Simulation summary

BaFe<sub>2</sub>HfO<sub>6</sub> (R3); PBE+U; magnetic moment per formula unit: 0.00 μB
Ti2Au2C (R-3m); r2SCAN; total spin moment: 0.00 μB/formula unit
Ni12In2AlTe2 (I4mm); PBEsol (remark: the magnetic order is undecided); net moment per formula unit: 1.11 μB
AgSbS2 (C2); rev-vdW-DF2; magnetic moment per formula unit: 0.00 μB